First-principles data

We ran HSE06 on BaLa7Mg5Nb3O24 in P1 and found that its calculated band gap with spin-orbit coupling is 4.71 eV.
We ran r²SCAN on IrPt5 in C2/m and found that its density of states within about 0.2 eV of the Fermi level is 1.513 states/eV per atom.
When Ca2TmTaO6 in P21/c is calculated with HSE06 (remark: 4f levels left out), the calculated least direct gap is 5.75 eV, the calculated band gap with spin-orbit coupling is 5.65 eV and the calculated least direct gap with spin-orbit coupling is 5.65 eV.
When orthorhombic caesium lead bromide is calculated with r²SCAN, the calculated band gap is 3.28 eV.
We ran r²SCAN on YFe11Al in P4/nmm and found that its density is 6.80 g/cm³, its energy above competing phases is 36 meV/atom, its cohesive energy is 4.58 eV/atom and its states at Fermi level is 0.72 per eV per atom.
We ran r2SCAN+rVV10 with HSE06 band edges on the MgO(100)/SiO2(001) [I-42d] heterointerface and found that its valence offset (film less substrate) is 1.55 eV and its conduction offset (film less substrate) is 0.419 eV.
We ran r²SCAN on CrVSe3 in P2_1/m and found that its volume is 20.3 Å³ per atom.
When Ti5Cr in Cmmm is calculated with r²SCAN (remark: With all its spins parallel, the crystal lies 48 meV per spin above this order in r2SCAN, which is far less than in the model. So its spins don't follow the model, and none of these values can be relied on), the mean spins within spheres (Cr) is 3.18 μB.
We ran r²SCAN on PtAu4 in I4/m and found that its resistivity times mean free path along worst axis is 10.7 ×10⁻¹⁶ Ω m².
We ran r2SCAN+rVV10 on CsCuThTe3 in Cmcm (elements: metals) and found that its energy of the cheapest swap of two unlike atoms is 2.27 eV.
When the (311) surface of SrLa2O4 in Fd-3m is calculated with r²SCAN (remark: perhaps lowered by a distortion), the surface energy is 0.91 J/m².
We ran r²SCAN on MgCr2V2S8 in Imm2 (at 300 K) and found that its cubic forces at classical thermal displacements percent of harmonic is 19, its four phonon percent of heat carrying phonons scattering is 11 and its tunnelling percent of conductivity is 17.
We ran HSEsol on the (110) face of Ti3GeC in Cmcm (film thickness 6.0 Å) and found that its calculated band gap is 0.00 eV.
We ran r²SCAN on Sr2YCu2NiO7 in Ima2 and found that its mean spins with what they induce (Cu) is 0.67 μB and its mean spins with what they induce (Ni) is 2.7 μB.
When Ti2TaRu in Ama2 is calculated with HSE06, the density of states within about 0.2 eV of the Fermi level is 0.572 states/eV per atom.
We ran r²SCAN on C15 GdRh2 and found that its density is 11.33 g/cm³, its energy above competing phases is -101 meV/atom, its cohesive energy is 5.70 eV/atom and its states at Fermi level is 0.48 per eV per atom.
When HgNi in Pm-3m (-2.25% biaxial strain in the (001) plane) is calculated with TPSS, the density of states within about 0.2 eV of the Fermi level is 0.596 states/eV per atom and the mean Fermi velocity is 5.445 10⁵ m/s.
When C52H32N6 in P-1 (at 1 GPa) is calculated with rVV10 (remark: without LO-TO splitting), the highest zone-center phonon is 3177 cm⁻¹.
We ran r²SCAN on Ca3TiTa3N8 in R-3m and found that its unscreened plasma energy of free electrons is 3.09 eV, its least unscreened plasma energy over polarisations is 2.86 eV, its lowest plasmon is 1.18 eV, its width of clear window above plasmon is 0.91 eV, its sunlight absorbed by an opaque piece is 68 % and its daylight through a 10 nm film is 63 %.
We ran r2SCAN+rVV10 on I4/mcm V5Si3(101) on I4/mcm Mo5Si3(101) and found that its work of separation is 5.81 J/m², its shortest distance across is 2.38 Å and its contact potential is -0.120 eV.
We ran r²SCAN on an arsenic-on-nickel substitution in PdNiGe in P4/nmm (1 of 8 replaced) and found that its substitution energy is 3.38 eV.
When a cobalt-on-magnesium substitution in BaMgBiF in P4/nmm is calculated with r2SCAN+rVV10 with HSE06 band edges, the emission width at 300 K (electron capture at charge 0) is 0.32 eV.
We ran r²SCAN on a beryllium–nitrogen defect pair (Be_Ga–N_O) in β-gallia in C2/m (remark: Be_Ga–N_O(+1) is lower with its parts further apart) and found that its metastable transition level above valence band (+1/0) is 1.19 eV.
When MgMnIrPt in F-43m is calculated with RPA@PBEsol (remark: not the ground state; doubtful: it includes the strain energy of another functional's geometry), the formation energy is -0.47 eV per atom.